## triclinic KGa2I3Br4 (#1)
r2SCAN+rVV10 results
volume of the unit cell: 364.4 Å³
number of formula units Z: 1

## monoclinic Hg2ZnTe3 (#5)
PET-OMat-S+D3(BJ) (machine-learned potential) results
conventional cell volume: 346.6 Å³
number of formula units Z: 2

## tetragonal Be2GeO4 (#122)
DFT-HSE06 results
cell volume (Z = 4): 241.9 Å³

## Cs3MgCl5 (I4/mcm)
r2SCAN+rVV10 results
unit cell volume (Z = 4): 1217 Å³

## monoclinic Zn2MoO4(TeO3) (#4)
r2SCAN+rVV10 results
conventional cell volume (22 atoms): 302.3 Å³

## orthorhombic Zn3SSe2 (#71)
PET-OMat-S (machine-learned potential) results
cell volume V: 222.2 Å³
number of atoms in the cell: 12

## monoclinic ZnSn2SiO5 (#4)
r2SCAN+rVV10 results
unit cell volume (18 atoms): 269.8 Å³
volume per atom: 14.99 Å³

## tetragonal NbV3Cr4 (#123)
DFT-r2SCAN results
unit-cell volume: 107.9 Å³
number of formula units Z: 1